Simulation summary

Formula  observed  Functional  Remark  Conduction offset (film less substrate) [eV]
F-43m SiC (110)/F-43m GaN (110)  the interface of SiC with GaN: conduction band offset 0.62 eV (in size, on 6H-SiC, type-II)  r2SCAN+rVV10  this method missed its lab check  0.10